DFT results

We ran PET-OMat-S (machine-learned potential) on NiCuBi2 (space group P-3m1) (remark: without LO-TO splitting) and found that its highest-frequency Γ mode without LO–TO splitting is 201 cm⁻¹.